## CaRu2Ge2 (I4/mmm)
r2SCAN meta-GGA results
electron phonon coupling lambda: 0.20
three lowest branches share of lambda: 47 %
superconducting temperature: 0.00 K
superconducting temperature anisotropic: 0.00 K
Sommerfeld coefficient with phonon enhancement: 4.7 mJ/(K² mol of formula units)
states of both spins at Fermi level: 0.33 per eV per atom

## CaSn2Te4 (Cmcm)
r2SCAN+rVV10 results
elastic constant (C44): 13.3 GPa
elastic constant (C55): 18.8 GPa
elastic constant (C66): 31.6 GPa